Computed values

Zr2TiCo6Sn3 (Immm) was studied in BEEF-vdW (remark: another spin order may be lower), where its net magnetic moment equals 6.0 μB per formula unit.

Al₂In₂PtPd₇ (Pm) was studied in r²SCAN+rVV10, where its net magnetic moment equals 0.00 μB per formula unit.

Al₄FeCa (Pmma) was studied in r2SCAN, where its net magnetic moment equals 0.00 μB per formula unit.

Within r2SCAN, InMnZrF7 (Cmcm) (remark: other calculations of this phase find no net moment) is found to have a net magnetic moment of 5.0 μB per formula unit.